- K4HgSb2 (R-3m), 121Sb Mössbauer spectrum: r2SCAN+rVV10 Sb isomer shift relative to InSb 0.57 mm/s, antimony nuclear quadrupole coupling e²Qq -10.37 mm/s, zz component of the Sb electric-field-gradient tensor in its principal axis system 23.7 ×10²¹ V/m², (V_xx − V_yy)/V_zz at the Sb site 0.00
- ZrGaSb (Fdd2), 121Sb Mössbauer spectrum: r2SCAN Sb isomer shift relative to InSb 0.35 mm/s, antimony nuclear quadrupole coupling e²Qq 8.10 mm/s, zz component of the Sb electric-field-gradient tensor in its principal axis system -18.5 ×10²¹ V/m², (V_xx − V_yy)/V_zz at the Sb site 0.54
- cubic double perovskite Ba2BiSbO6, Mössbauer hyperfine parameters of 121Sb: r2SCAN Sb isomer shift relative to InSb 7.54 mm/s, antimony nuclear quadrupole coupling e²Qq 0.00 mm/s
- Ca3SbP (R3c), Mössbauer hyperfine parameters of 121Sb: r2SCAN+rVV10 Sb isomer shift relative to InSb 1.25 mm/s, antimony nuclear quadrupole coupling e²Qq -2.13 mm/s, zz component of the Sb electric-field-gradient tensor in its principal axis system 4.85 ×10²¹ V/m², (V_xx − V_yy)/V_zz at the Sb site 0.00